First-principles data

Within r²SCAN, Ca2PdCuSb2 (P-6m2, #187) is found to have a nearest neighbours (Cu–Sb) of 2.57 Å, a nearest neighbours (Pd–Sb) of 2.57 Å and a nearest neighbours (Ca–Pd) of 3.33 Å.

Within r²SCAN, CaRh2In (P4/mmm) is found to have a nearest neighbours (Ca–Rh) of 2.83 Å and a nearest neighbours (Rh–In) of 2.83 Å.

Within r2SCAN+U, Ca2MnO3 (Immm, #71) is found to have a nearest neighbours (Mn–O) of 2.27 Å and a nearest neighbours (Ca–O) of 2.32 Å.

Fe2P2O7 (iron(II) diphosphate) (P21/c, #14) was studied in r2SCAN+U, where its nearest neighbours (P–O) equals 1.50 Å and its nearest neighbours (Fe–O) equals 1.97 Å.